DFT results

- monoclinic Ag2TiO3 (#15), n-type conduction: r2SCAN+SOC max. power factor/τ (T = 300 K) 6.7 ×10¹⁰ W/(m K² s), max. power factor/τ (T = 600 K) 15 ×10¹⁰ W/(m K² s), max. power factor/τ (T = 900 K) 21 ×10¹⁰ W/(m K² s)
- monoclinic Cs4AuHF2 (#10): HSE06 theoretical energy band gap 3.13 eV
- tetragonal NaScVF6 (#102): r2SCAN+U shifted to the HSE06 gap real part of the refractive index at 589 nm with the electric field perpendicular to c 1.50, refractive index along the c axis at 589 nm 1.51
- cubic ZnRh2Se4 (#227), n-type conduction: HSE06+SOC max. power factor/τ (T = 300 K) 15 ×10¹⁰ W/(m K² s), max. power factor/τ (T = 600 K) 52 ×10¹⁰ W/(m K² s), max. power factor/τ (T = 900 K) 93 ×10¹⁰ W/(m K² s)
- trigonal Sc3BiSb2 (#164): r²SCAN bulk modulus 68 GPa
- EuRh2GeSi (I4mm): r²SCAN saturation magnetisation μ_0M_s 0.92 T, spin polarisation P(EF) 44 %
- triclinic AgGaCl3Br (#1), -2% uniaxial deformation along [100]: HISS softest optical mode frequency at q = 0 (negative if unstable) 24.13 1/cm
- orthorhombic Y2RuZn2 (#71): r²SCAN unscreened Drude plasma energy 3.18 eV, lowest principal unscreened plasma frequency 3.12 eV, lowest volume plasmon energy Ep 13.67 eV, solar energy absorption of an opaque layer 45 %, visible light transmittance of a 10 nm film 29 %, energy width ΔE of the hyperbolic window 0.00 eV